DFT results

## orthorhombic Nb2Cd3Sb2P2 (space group #35)
r2SCAN meta-GGA results
unit cell volume (18 atoms): 452.2 Å³
volume per atom: 25.12 Å³

## orthorhombic lithium zinc phosphide (space group #36)
HSE06 hybrid DFT results
unit cell volume (12 atoms): 182.5 Å³
volume per atom: 15.21 Å³

## monoclinic Sr2SmSbO6 (space group #14)
r2SCAN meta-GGA results
unit cell volume: 290.4 Å³
number of formula units Z: 2

## cubic Na2SrCdCl6 (space group #225)
MACE-MPA-0 (machine-learned potential) results
unit cell volume (Z = 4): 1285 Å³

## monoclinic Hf2NbWC4 (space group #12)
MACE-MPA-0 (machine-learned potential) results
unit cell volume: 184.8 Å³
number of formula units Z: 2

## orthorhombic AgGaSeTe (space group #69)
DFT (PBEsol) results
unit cell volume: 736.2 Å³
number of atoms in the cell: 32
volume per atom: 23.00 Å³

## tetragonal Cu2InGaS4 (space group #121)
PBEsol+D3(BJ) results
unit cell volume: 305.7 Å³
number of formula units Z: 2

## orthorhombic gallium orthoniobate (space group #65)
PET-OMat-S (machine-learned potential) results
unit cell volume (12 atoms): 137.2 Å³

## orthorhombic SbVO4 (space group #60)
r2SCAN meta-GGA results
unit cell volume (24 atoms): 318.5 Å³

## monoclinic PbDy2Si2S8 (space group #15)
r2SCAN meta-GGA results
unit cell volume: 1185 Å³
number of atoms in the cell: 52

## trigonal VMoSeS3 (space group #156)
r2SCAN+rVV10 results
unit cell volume (6 atoms): 111.2 Å³

## double perovskite Ba2ScNbO6
r2SCAN meta-GGA results
unit cell volume: 560.4 Å³
number of atoms in the cell: 40

## NaCrSi2O6 (space group C2/c)
PBE0 results
unit cell volume: 421.2 Å³
number of atoms in the cell: 40

## K2SrO2 (space group P-3m1)
r2SCAN+rVV10 results
unit cell volume (5 atoms): 97.25 Å³

## cubic Ni2WSn (space group #225)
r2SCAN meta-GGA results
unit cell volume: 223.5 Å³
number of formula units Z: 4
volume per atom: 13.97 Å³

## tetragonal HfTiTaN3 (space group #107)
SG4 results
unit cell volume: 125.5 Å³
number of atoms in the cell: 12